| crystal | symmetry | system | theory | remark | result |
|---|---|---|---|---|---|
| Ti5TaFe4 | P4/mmm | - | r2SCAN meta-GGA | - | calculated energy gap including spin-orbit interaction 0.00 eV |
| VBO4 | P-43n | - | r2SCAN meta-GGA | - | lowest optical phonon frequency 38 cm^-1; width of the negative-permittivity region between 770 and 1250 cm⁻¹ 297 cm^-1 |
| NiAuS2 | P2/c | - | PBEsol+DMFT | - | largest screened d-shell local moment in the paramagnetic phase 0.276 Bohr magnetons; maximum short-time (τ = 0) d-shell moment 1.140 Bohr magnetons; quasi-particle mass in units of the bare band mass 1.391 |
| ScMg3Zr3 | P63/m | - | r2SCAN meta-GGA | - | per-atom electron population of the occupied Sc(3d) states 1.8; centroid of the occupied Sc 3d PDOS (EF = 0) -1.09 eV; per-atom electron population of the occupied Zr(4d) states 3.4; centroid of the occupied Zr 4d PDOS (EF = 0) -1.08 eV |
| Sn3SeS5 | P3m1 | - | rVV10 | without LO-TO splitting | highest Γ-point phonon frequency 323 cm^-1 |
| Cr5MgS8 | I-4m2 | - | r2SCAN meta-GGA | - | me* 1.70 m_e |
| ordered Sr2Al1.5Ga1.5 | Amm2 | - | r2SCAN meta-GGA | - | ΔHf -0.41 eV/atom |
| Pu2ScK3O9 | P-3m1 | - | r2SCAN meta-GGA | - | E_above_hull 58 meV per atom; E_coh per atom 5.28 eV/atom; volumetric mass density 6.09 g cm⁻³; formation enthalpy with spin-orbit coupling -2.775 eV/atom |
| Al6CrTi | P4/mmm | - | r2SCAN meta-GGA | - | bare intraband plasma frequency ħω_p 4.30 eV; unscreened plasma energy (minimum over polarisation directions) 4.12 eV; lowest plasmon frequency 16.77 eV; solar absorptance at zero transmittance 41 %; light transmittance τv of a 10 nm layer 16 %; hyperbolic window width 0.00 eV |
| RaAl2(CO3)2(OH)4·3H2O | P-1 | - | r²SCAN+rVV10 | - | E_above_hull 0.0 meV per atom; E_coh per atom 4.82 eV/atom; volumetric mass density 3.45 g cm⁻³; formation enthalpy with spin-orbit coupling -1.787 eV/atom |
| RhTiSr | P4/nmm | - | r2SCAN meta-GGA | - | electric field gradient Vzz at Sr 1.12 ×10²¹ V/m²; EFG asymmetry parameter η at the Sr site 0.00; size of the Sr NMR quadrupolar coupling CQ 8.29 MHz; highest NQR transition frequency for Sr 1.38 MHz; electric field gradient Vzz at Ti 2.78 ×10²¹ V/m²; EFG asymmetry parameter η at the Ti site 0.00 |
| θ-aluminum oxide | - | C hopping between interstitial positions, doubly negative | HSE06 hybrid DFT | this method missed its lab check | diffusion barrier along [0 1 0] 1.46 eV |
| C21H18O7 | P1 | - | r²SCAN + spin-orbit coupling | - | VB spin splitting 0.00 meV; conduction-band spin splitting Δc 0.00 meV |
| TbAsSe | Pnma | temp. 300 K | r2SCAN meta-GGA | - | median velocity of phonons carrying heat along the best-conducting direction 1.6 km s⁻¹; median lifetime of phonons carrying heat along the best-conducting direction 9.9 ps |
| Ga2Mg2Te5 | P-3m1 | - | r²SCAN+rVV10 shifted to the HSE06 gap | - | refractive index for 589 nm light polarised normal to the c axis 3.13; refractive index n in the crystallographic c direction at λ = 589 nm 3.86 |
| Cu2Pt3Pd7 | P2/m | - | r2SCAN meta-GGA | - | DOS(EF) 1.23 per eV per atom |